We ran PET-OMat-S+D3(BJ) (machine-learned potential) on ordered AlP₀.₅Sb₀.₅ (Pmc2₁, no. 26) and found that its conventional cell volume is 194.2 Å³ and its number of atoms in the cell is 8.
We ran PBEsol on Cu5 In1 (Pmm2, no. 25) and found that its conventional cell volume (12 atoms) is 158.2 Å³.